{"formula": "ZnFe₂V₃O₁₁", "sg": "P1̄", "xc": "r²SCAN+U", "total spin moment [μB/formula unit]": 0.00}
{"formula": "Mn₅CoPd₃Pt", "sg": "P4mm", "xc": "DFT-r2SCAN", "remark": "another spin order may be lower", "net magnetic moment per formula unit [μB]": 23.37}
{"formula": "V₂O(PO₄)", "sg": "I4₁/amd", "xc": "DFT-r2SCAN", "total magnetic moment [μB/formula unit]": 5.00}
{"formula": "Ni₄Ag", "sg": "R3̄m", "xc": "DFT-PBEsol", "remark": "another spin order may be lower", "total magnetic moment [μB/formula unit]": 2.34}
{"formula": "CuZrO₃", "sg": "P1̄", "xc": "DFT-r2SCAN", "net magnetic moment [μB/formula unit]": 0.00}
{"formula": "Hf₂TiIrO₈", "sg": "C2/m", "xc": "DFT-r2SCAN", "remark": "another spin order may be lower", "total spin moment per formula unit [μB]": 1.00}
{"formula": "Mg2CdWO6", "sg": "R3", "xc": "DFT-HSE06", "total magnetic moment [μB per formula unit]": 0.00}
{"formula": "BaSrNiWO6", "sg": "F-43m", "xc": "r²SCAN+U", "net moment [μB per formula unit]": 0.00}